Simulation summary

We ran PBEsol on rhombohedral SnGeSSe [R3m] (-1.5% biaxial strain in the (0001) plane) and found that its atomic volume is 22.5 A^3/atom.
We ran PET-OMAD-S (machine-learned potential) on LiPdAl2 [Fm-3m] (remark: without LO-TO splitting) and found that its ω_max(Γ) is 421 cm^-1.
When tetragonal Cd3STe2 [I-4m2] is calculated with PBEsol+D3, the conduction-band effective mass is 0.07 m_e.
When orthorhombic triuranium silicide (U3Si) [Pmmn] is calculated with PBE, the D_calc is 16.15 g/cm³, the ΔE vs. competing phases is 81 meV atom⁻¹, the atomization energy per atom is 6.02 eV/atom and the total DOS at the Fermi energy is 2.50 per eV per atom. Measurements on U3Si (I4/mcm) find a density of 15.6 g/cm³.
When tetragonal SrIn2Si2 [P4mm] is calculated with PET-OMat-S (machine-learned potential), the minimum optical phonon frequency ω_min at the Γ point (imaginary modes negative) is 59.80 cm^-1.
When cubic LiPd2Pb [Fm-3m] is calculated with PBE, the D_calc is 10.35 g/cm³, the ΔE vs. competing phases is -46 meV atom⁻¹, the atomization energy per atom is 3.40 eV/atom and the total DOS at the Fermi energy is 0.43 per eV per atom.
We ran HSE06 on Cs2Na2ZrTe4 [C222] and found that its calculated minimum direct band gap is 2.51 eV.
When a 2D sheet of tetragonal lithium hydroxide (LiOH) [P4/nmm] (2 layers) is calculated with MACE-MPA-0+D3(BJ) (machine-learned potential), the energy of cleavage is 0.30 J m-2.
We ran PBEsol on full-Heusler HfRh2In and found that its E_f is -0.77 eV/atom.
When D022 hafnium trialuminide is calculated with PET-OMat-S (machine-learned potential), the E_f is -0.37 eV/atom.
We ran G0W0 from r2SCAN, before the exciton on triclinic Hg2TaOF5 [P1] and found that its calculated G0W0 band gap without excitonic effects is 5.51 eV.
When rhombohedral In2TaNb2S6 [R32] is calculated with r2SCAN+rVV10, the calculated VBM–CBM gap is 0.00 eV.